| Crystal | Symmetry | System | Method | Remark | Result |
|---|---|---|---|---|---|
| wurtzite GaN | P63mc | F on N's site next to Ge on Ga's site | HSE | - | metastable transition level above valence band (+3/+2) 1.51 eV; metastable transition level below conduction band (+3/+2) 1.68 eV; metastable transition level above valence band (+2/+1) 1.40 eV; metastable transition level below conduction band (+2/+1) 1.80 eV |
| AsS | No. 186 | - | LDA | - | mean Fermi velocity 3.691 10⁵ m/s |
| Nb6CoAs2 | P-62m | - | r²SCAN | - | formation energy -0.42 eV/atom |
| RhCrF6 | No. 148 | - | r²SCAN+U | - | net magnetic moment 0.38 μB/atom |
| V2BeO4(1 0 0) surface | No. 14 | - | r²SCAN+U | may be polar | surface energy 1.70 J/m2 |
| BiAu2P2 | No. 63 | - | r²SCAN | - | width of hyperbolic range 0.00 eV; mean interband ε2 from 800 to 2500 nm 32 |
| HfZrPd6 | P63/mmc | - | r²SCAN | - | interband ε2 (3 eV) 24; interband ε2 (5 eV) 9.8 |
| BeZnS2 | Pna21 | Al substituting for Zn, 1 in 8 | r²SCAN | - | substitution energy 1.90 eV |
| U2MnBa3S9 | No. 164 | - | r²SCAN+rVV10 | - | energy above hull 0.0 meV/atom; cohesive energy 5.26 eV/atom; density 5.25 g/cm³; formation energy with spin-orbit coupling -1.945 eV/atom |
| YYbGe2O7 | No. 5 | - | r²SCAN | - | other spins edge below the valence band top 0.48 eV; other spins edge above the conduction band bottom 3.11 eV |
| PrPdAl | P-62m | - | r²SCAN | - | shear modulus 34.6 GPa; Young's modulus 91.7 GPa; Poisson ratio 0.33; density 7.06 g/cm³; hydrostatic bulk modulus 86.8 GPa; universal anisotropy index 0.38 |
| Ce5Na3Cl18 | No. 174 | - | r²SCAN+U | - | energy above hull 8 meV/atom; density 3.61 g/cm³ |
| Ni5SiAs | P4/mmm | - | r²SCAN | - | volume 11.6 Å³/atom |
| V5S4(1 0 1) surface | No. 87 | 5.9 Å thick | GGA-PBEsol | - | surface energy 1.81 J/m2 |
| Cs2Te5 | No. 63 | - | r²SCAN+rVV10 | - | isochoric specific heat at 298 K 0.191 J/(g K) |
| C12H15N2O4Re | No. 2 | - | r²SCAN+rVV10 | - | field gradient Vzz (Re) 2.09 ×10²¹ V/m²; field gradient's asymmetry (Re) 0.77; quadrupole coupling size (Re) 97.8 MHz; highest NQR line (Re) 26.9 MHz |